DFT results

γ'-MoC by rVV10 => cell volume V (Z = 4) 86.08 Å³
Sc3Rh2 [#164] by r2SCAN => cell volume V (Z = 1) 97.40 Å³
Li8Ge [I4/mmm] by PET-OMat-S (machine-learned potential) => cell volume V 314.0 Å³, number of formula units Z 2
Rb2SSe2 [#36] by HSE06 => cell volume V 698.7 Å³, number of formula units Z 4